Within GGA-PBEsol, a (101)-oriented tetragonal Sc5Pt4Zn surface (P4/mmm, no. 123) (13.0-Å-thick slab) is found to have an average DOS within approximately ±0.2 eV of the Fermi level of 0.705 states/eV per atom.